BP (110) covered by Yb
functional: r²SCAN with HSE06 band edges
remark: this method failed a lab check: a barrier's change between two contacts on one III–V crystal; this method failed a lab check: a barrier's change between two nitrides or other such compounds on Si or Ge
electron injection barrier: 1.28 eV
hole injection barrier: 0.671 eV

NiB (010) (Cmcm) contact to GeO2 (100) (P42/mnm)
functional: r²SCAN+rVV10 with HSE06 band edges
remark: this method failed a lab check: a barrier's change between two metals on one substrate
electron injection barrier: -0.0550 eV
hole injection barrier: 3.80 eV

Fm-3m LaH2(111) on I4/mmm Sr4As2O(001)
functional: r²SCAN+rVV10 with HSE06 band edges
remark: this method failed a lab check: a barrier's change between two metals on one substrate
electron injection barrier: -0.13 eV
hole injection barrier: 1.88 eV

Sb (01-15) (R-3m) contact to GaAs (100) (F-43m)
functional: r²SCAN+rVV10 with HSE06 band edges
remark: this method failed a lab check: a barrier's change between two metals on one substrate
electron injection barrier: 0.64 eV
hole injection barrier: 0.66 eV
observed: Sb on GaAs: Schottky barrier for electrons = 0.86 eV (300 K, n-type), Schottky barrier for holes = 0.58 eV (p-type, 0.4 ML Ga interlayer)